{"formula": "CdP2", "sg": "I4122", "case": "electrons", "xc": "r2SCAN + SOC", "remark": "The undoped crystal's own electrons and holes change the coefficient by 10 μV/K or more up to 10¹⁸ per cm³ at 900 K, and the second set's often at heavier doping and lower temperature too. Those values hang on the gap, and on giving electrons and holes the same relaxation time. r2SCAN usually makes a gap too narrow. HSE06 gives these bands a gap of 1.36 eV", "(S²σ/τ)_max at T = 300 K [×10¹⁰ W/(m K² s)]": 4.7, "(S²σ/τ)_max at T = 600 K [×10¹⁰ W/(m K² s)]": 15, "(S²σ/τ)_max at T = 900 K [×10¹⁰ W/(m K² s)]": 32}
{"formula": "Cd4TeSe3", "sg": "R3m", "case": "holes", "xc": "HSE06 + SOC", "(S²σ/τ)_max at T = 300 K [×10¹⁰ W/(m K² s)]": 3.5, "(S²σ/τ)_max at T = 600 K [×10¹⁰ W/(m K² s)]": 6.0, "(S²σ/τ)_max at T = 900 K [×10¹⁰ W/(m K² s)]": 8.3}